Calculated properties

r2SCAN meta-GGA gives LaPtGe in P-62m, no. 189 a cell volume V (Z = 6) of 400.7 Å³.
r2SCAN meta-GGA gives CdZn3O4 in Amm2, no. 38 a conventional cell volume of 214.4 Å³ and a number of formula units Z of 2.
r²SCAN+rVV10 gives LuNiIn2 in Cmcm, no. 63 a volume of the unit cell of 313.0 Å³ and a number of formula units Z of 4.
PET-OMat-S (machine-learned potential) gives InGa5PSb5 in Pmm2 a unit cell volume of 352.4 Å³ and a number of atoms in the cell of 12.
HSE12s gives Nb2GaC in R-3m, no. 166 a unit cell volume (hexagonal axes) of 173.2 Å³ and a number of formula units Z of 3.
r²SCAN+rVV10 gives ScCuSb2 in P4/nmm, no. 129 a volume of the unit cell (Z = 2) of 165.4 Å³.
optPBE-vdW gives SiTe in Cmc21 a unit-cell volume of 240.0 Å³, a number of atoms in the cell of 8 and a volume per atom of 30.00 Å³.
PET-OMat-S (machine-learned potential) gives BeHg3S4 in I-42m, no. 121 a conventional cell volume of 368.7 Å³ and a number of atoms in the cell of 16.
DFT-LDA predicts that MgMnPt2 in Pmmm, no. 47 has a volume of the unit cell (4 atoms) of 57.30 Å³ and a volume per atom of 14.33 Å³.
r2SCAN meta-GGA predicts that LuMgAlSiO6 in Pc, no. 7 has a cell volume (20 atoms) of 181.8 Å³.
GFN1-xTB (tight binding) gives AlGaP2 in P3m1, no. 156 a volume of the unit cell of 175.5 Å³, a number of formula units Z of 2 and a volume per atom of 21.94 Å³.
r²SCAN+rVV10 predicts that Li2CuN in P6/mmm has a volume of the conventional unit cell (4 atoms) of 42.52 Å³.
PET-MAD-S 1.6 (machine-learned potential) predicts that Te in P3121, no. 152 has a conventional cell volume (3 atoms) of 109.6 Å³.
DFT-LDA predicts that fluorite-type LaH2 has a cell volume (12 atoms) of 171.6 Å³.
r2SCAN meta-GGA gives Zr4IrAu in F-43m, no. 216 a cell volume (Z = 16) of 2009 Å³.
GGA-PBEsol predicts that CaO in P63/mmc, no. 194 has a unit cell volume (Z = 2) of 54.30 Å³ and a volume per atom of 13.58 Å³.